Computed values

Q: What does r2SCAN+rVV10 give for Cd(NO3)Br in P1, no. 1?
A: The unit-cell volume is 190.6 Å³ and the number of formula units Z is 2.

Q: What does r2SCAN+rVV10 give for half-Heusler ThNiSn?
A: The unit-cell volume is 279.2 Å³ and the number of atoms in the cell is 12.

Q: What does GGA-PBEsol give for CaLa2VO6 in R-3, no. 148?
A: The unit-cell volume (hexagonal axes) is 390.6 Å³ and the number of atoms in the cell is 30.

Q: What does r²SCAN give for Cd2AlAsN4 in Pmn2_1, no. 31?
A: The unit-cell volume (16 atoms) is 206.5 Å³.

Q: What does MACE-MPA-0 (machine-learned potential) give for scandium tantalate in P-4m2, no. 115?
A: The unit-cell volume is 64.60 Å³ and the number of formula units Z is 1.

Task: estimate the r²SCAN result for InTi3N2 in P63/mmc.
Answer: unit-cell volume 152.2 Å³ and number of atoms in the cell 12

Q: What does r²SCAN give for Zn3CoMn3O7 in P6_3, no. 173?
A: The unit-cell volume (Z = 2) is 344.1 Å³ and the volume per atom is 12.29 Å³.

Q: What does r²SCAN give for Mg2Ag6Zn in P4_2/mnm, no. 136?
A: The unit-cell volume is 306.7 Å³ and the number of formula units Z is 2.

Task: estimate the LDA result for potassium tetrabromoplatinate in P4/mmm, no. 123.
Answer: unit-cell volume 209.5 Å³ and number of atoms in the cell 7

Task: estimate the r2SCAN+rVV10 result for CaPO3F·2H2O in P-1, no. 2.
Answer: unit-cell volume (Z = 2) 237.1 Å³ and volume per atom 9.880 Å³

Q: What does WC give for ScNbV4 in F-43m, no. 216?
A: The unit-cell volume is 369.0 Å³, the number of formula units Z is 4 and the volume per atom is 15.38 Å³.

Q: What does optB88-vdW give for LiBrF6 in R-3m?
A: The unit-cell volume (hexagonal axes) is 358.8 Å³ and the number of atoms in the cell is 24.